Simulation summary

[r2SCAN] RuIr2Zn9 in R-3m (remark: the magnetic order is undecided): max. atomic moment = 0.17 Bohr magnetons, Js = 0.01 T, modulus of the electron spin polarization P(EF) = 1 %, min(E_non-FM) − EFM = 1 meV per magnetic atom
[r2SCAN+U] CrTbTeO6(0001) in P-31c, terminated by a half-occupied layer of Tb, with 3 O beneath (remark: 4f moments left out): on-site magnetic moment μ of the outermost Cr atoms = 2.31 Bohr magnetons
[r2SCAN] RhNbO4 (rhodium niobium oxide) in C2/m: energy separation between the two highest valence bands = 0.33 eV
[r2SCAN] Ca-Ti-Pt-Ga compound CaTiPt2Ga2 in P-3m1: Ca 3d PDOS at EF (states/eV/Ca atom) = 0.20, Ti 3d PDOS at EF (states/eV/Ti atom) = 1.19, Pt 5d PDOS at EF (states/eV/Pt atom) = 0.29, Ga 4s PDOS at EF (states/eV/Ga atom) = 0.015, Ga 4p PDOS at EF (states/eV/Ga atom) = 0.50
[r2SCAN+rVV10 shifted to the HSE06 gap] Ba2GeS4 in Pnma: n∞ = 2.24, electronic part of the relative permittivity (εel) = 5.04, n(589 nm) = 2.34, optical birefringence (λ → ∞) = 0.066, birefringence Δn at 589 nm = 0.073, Abbe number = 18
[PBEsol] NaLiS (sodium lithium sulfide) in P42/mmc: frequency of the lowest Γ-point optical mode (negative values denote imaginary frequencies) = 111.6 cm-1, direction-averaged optical dielectric constant = 3.700, orientationally averaged refractive index in the long-wavelength limit = 1.923, optical birefringence (extraordinary minus ordinary) = 0.001
[r2SCAN] Sr3Th3UN8 in R-3m: volume = 19 Å3/atom
[HSE06+SOC] Ba3Si6O9N4 in P3, holes (remark: The holes are so heavy that they may hop rather than move in bands, which the calculation assumes): Seebeck coefficient at 600 K and a carrier concentration of 1e+18 cm⁻³ = 784 μV/K, Seebeck coefficient at 600 K and a carrier concentration of 1e+19 cm⁻³ = 585 μV/K, Seebeck coefficient at 600 K and a carrier concentration of 1e+20 cm⁻³ = 386 μV/K, Seebeck coefficient at 600 K and a carrier concentration of 1e+21 cm⁻³ = 182 μV/K
[r2SCAN] Mg-Au compound Mg13Au2 in P-1: Au 5d PDOS at EF (states/eV/Au atom) = 0.034
[r2SCAN] La21Fe8Sn7C12 (lanthanum iron tin carbide) in Fm-3m: fractional change in magnetic moment per fractional change in volume = 1.83, modulus of hydrostatic compression = 62.8 GPa
[r2SCAN] Sc-Zn-Ga compound Sc6ZnGa3 in P21/m: 4p orbital population per Ga atom (occupied states) = 2.6, centre of gravity of the occupied Ga 4p states with respect to the Fermi energy = -2.19 eV
[r2SCAN] Ag-Ga compound Ag4Ga in I4/m: calculated energy gap = 0.0 eV
[r2SCAN+rVV10] NaInI4 (sodium indium iodide) in P21/c, (001) surface, I-terminated, with I and Na beneath, from the bulk band edges: surface ionisation energy = 6.5 eV
[r2SCAN] BaGd2CuO5 (barium gadolinium copper oxide) in Pnma: shear modulus = 65.4 GPa, Young's modulus = 167 GPa, Poisson's ratio = 0.28, D_calc = 7.77 g/cm³, modulus of hydrostatic compression = 125 GPa, A^U = 0.31
[HSE06] AgNa2AsSe4 in I-4: calculated lowest direct bandgap = 1.41 eV, calculated fundamental gap including spin–orbit effects = 1.39 eV
[r2SCAN] Ni2ZnGa4 in R-3m: imaginary part of the dielectric constant due to interband transitions at 3 eV = 18, imaginary part of the dielectric constant due to interband transitions at 5 eV = 5.7
[PET-MAD-S 1.6 (machine-learned potential)] Mg-La-Ag-Cu compound MgLaAg2Cu2 in P-3m1 (remark: without LO-TO splitting): maximum zone-center phonon frequency (no LO-TO splitting) = 214 cm-1
[HSE06+SOC] CdSe2O5 in C2/c, holes: Seebeck coefficient at 300 K and a carrier concentration of 1e+18 cm⁻³ = 689 μV/K, Seebeck coefficient at 300 K and a carrier concentration of 1e+19 cm⁻³ = 491 μV/K, Seebeck coefficient at 300 K and a carrier concentration of 1e+20 cm⁻³ = 296 μV/K, Seebeck coefficient at 300 K and a carrier concentration of 1e+21 cm⁻³ = 117 μV/K
[r2SCAN] ZnHgSSe in P3m1, +3% (0001) biaxial strain, out-of-plane dimension fixed: ΔE vs. the undeformed cell = 15.81 meV atom⁻¹, mean in-plane stress σ∥ (positive = tensile) = 3.278 GPa
[r2SCAN+U and HSE06] Sr2Co3O8 (strontium cobalt oxide) in P-1: static dielectric constant κ = 12
[r2SCAN+U+rVV10] CsTi(C2O4)2·5H2O in P21/m: formation enthalpy = -1.4 eV atom⁻¹
[r2SCAN] KN3O4 in P21/c: formation enthalpy = -0.4 eV atom⁻¹; vs experimental value: formation enthalpy = -264.18 kJ/mol
[SG4] Ru2LaSiAs(100) in I4mm, t_film = 8.4 Å (remark: doubtful: it includes the strain energy of another functional's geometry): surface formation energy = 2.0 J/m2
[PBEsol] Ga3In2S2 (gallium indium sulfide) in R-3m (remark: without LO-TO splitting): maximum zone-center phonon frequency (no LO-TO splitting) = 212 cm-1